AlN (aluminum nitride), point defect C<sub>N</sub> by HSE06 hybrid DFT (remark: shallow levels aren't counted) => lowest stable charge state q<sub>min</sub> -1 e
zinc-blende InP (space group F-43m), S on P's site next to a vacancy of In by HSE06 hybrid DFT (remark: S_P–v_In can rearrange into a lower defect; shallow levels aren't counted) => lowest stable charge state q<sub>min</sub> -2 e
monoclinic zirconia, Cl<sub>O</sub>–O<sub>i</sub> by HSE06 hybrid DFT (remark: shallow levels aren't counted) => lowest stable charge state q<sub>min</sub> -2 e
alpha-alumina (space group No. 167), F<sub>O</sub>–Ge<sub>Al</sub> by HSE06 hybrid DFT (remark: some electrons of F_O–Ge_Al(-4) may be the host's own; shallow levels aren't counted) => lowest stable charge state q<sub>min</sub> -4 e